| crystal | space group | theory | PBEsol zero-point energy [meV atom⁻¹] | vibrational entropy at 298 K (PBEsol) [J/(mol K)] |
|---|---|---|---|---|
| SrP2N4 | Ama2 | PBEsol, harmonic | 98.8 | 102.2 |